Simulation summary

Compound, Space group, Method, Remark, Mixing energy relative to LaCuO2 and YCuO2 in the R-3m structure [meV atom⁻¹]
La2YCu3O6, C2/m, HSE06, doubtful: it includes the strain energy of another functional's geometry, 8.742